compound & space group & case & theory & remark & result & measured \\
\hline
KCr3S5 & C2/m & - & HSE06 & - & computed smallest valence-to-conduction band separation at the same k-point 2.36 eV & - \\
BiSbAsTe3SI & R3m & - & HSE06 with spin-orbit coupling & - & HSE06 lowest direct band gap minus fundamental band gap, both including spin–orbit coupling 0.00 eV & - \\
amorphous Al47Y41Si12 oxide & - & - & r2SCAN & a learned potential made the glass & computed band gap E_g including band-tail states 4.406 eV & - \\
Nb5Ga4 & P6_3/mcm & - & r2SCAN & - & imaginary dielectric function ε_2 (interband only) at 3 eV 17; imaginary dielectric function ε_2 (interband only) at 5 eV 11 & - \\
La3GaO6 & Cmc2_1 & point defect N_O, Wyckoff 4a (0, 0.45, 0.7), at the chemical potential limit that most favors the defect & r2SCAN with HSE06 band edges & - & formation energy (charge +3, Fermi level at VBM) -2.48 eV; formation energy (charge +2, Fermi level at VBM) -1.19 eV; formation energy (charge 0, Fermi level at VBM) 2.24 eV; formation energy (charge -1, Fermi level at VBM) 4.60 eV & - \\
Ta2Cr3C2N3 & P3m1 & biaxially strained by -1.5% in the (0001) plane & PET-OMAD-S (machine-learned potential) & - & strain energy per atom 9.265 meV per atom; average in-plane stress (σ_xx + σ_yy)/2 (tensile > 0) -11.01 GPa & - \\
K3Po2S & P-62m & - & r2SCAN+rVV10 & - & mean atomic volume 39.5 Å^3/atom & - \\
BiSb3Te3S3 & Cm & - & r2SCAN+rVV10 & - & electron effective mass m* 0.22 m₀ & - \\
Al3AsSb2 & Imm2 & external pressure of 6 GPa & r2SCAN & without LO-TO splitting & maximum zone-center phonon frequency (no LO-TO splitting) 386 cm-1 & - \\
ZrOs(210) surface & Pm-3m & - & r2SCAN & - & work function φ 3.84 eV & - \\
tetragonal ZnSnP2 (110)/tetragonal AgInS2 (110) & - & - & r2SCAN+rVV10 with dielectric-dependent hybrid r2SCAN band edges & not checked against measurements & valence band offset E_v(ZnSnP2) − E_v(AgInS2) 0.67 eV; conduction band offset E_c(ZnSnP2) − E_c(AgInS2) 0.69 eV & - \\
Zn9In3Ga2 & Immm & - & r2SCAN & - & EFG V_zz (Ga) 1.37 ×10²¹ V/m²; EFG asymmetry parameter η at the Ga site 0.37; Ga quadrupolar coupling magnitude 5.68 MHz; maximum gallium nuclear quadrupole resonance (NQR) frequency 2.90 MHz & - \\
SnO2 & P42/mnm & temperature: 300 & Boltzmann equation in PET-MAD, on a structure that the potential relaxed and DFT didn't & - & MLIP-BTE ⟨κ_lat⟩ at 300 K 44.78 W m-1 K-1; lattice thermal conductivity along the most conductive direction at 300 K from the Boltzmann transport equation with a machine-learned potential 59.56 W m-1 K-1; MLIP-BTE phonon thermal conductivity at 300 K, minimised over all directions 37.39 W m-1 K-1; max/min LTC anisotropy at 300 K (MLIP-BTE) 1.59; mean phonon thermal conductivity κ_ph at 300 K for isotopically pure material (Boltzmann transport, machine-learned force field) 47.47 W m-1 K-1; MLIP-BTE average phonon linewidth normalized by frequency at 300 K 0.67 % & thermal conductivity = 30.3 W/(m K) (ceramic, 311 K, 98% SnO2, bulk density 6.62 g/cm3) \\
NaCdMnCl5 & C2/c & - & r2SCAN+U+rVV10 & - & EFG V_zz (Mn) 1.60 ×10²¹ V/m²; EFG asymmetry parameter η at the Mn site 0.04; Mn quadrupolar coupling magnitude 12.8 MHz; maximum manganese nuclear quadrupole resonance (NQR) frequency 3.83 MHz & - \\
MnF4 & I41/a & at 300 K & r2SCAN+U & - & 50% thermal conductivity accumulation frequency at 100 nm grain size 49 cm-1; 90% thermal conductivity accumulation frequency at 100 nm grain size 174 cm-1 & - \\
La4N2Se2S & C2/m & electrons & r2SCAN with spin–orbit coupling & The undoped crystal's own electrons and holes change the coefficient by 10 μV/K or more up to 10¹⁸ per cm³ at 900 K, and the second set's often at heavier doping and lower temperature too. Those values hang on the gap, and on giving electrons and holes the same relaxation time. r2SCAN usually makes a gap too narrow. HSE06 gives these bands a gap of 1.62 eV & S (900 K, doping 1e+18 cm⁻³) -652 μV K⁻¹; S (900 K, doping 1e+19 cm⁻³) -477 μV K⁻¹; S (900 K, doping 1e+20 cm⁻³) -280 μV K⁻¹; S (900 K, doping 1e+21 cm⁻³) -92 μV K⁻¹ & - \\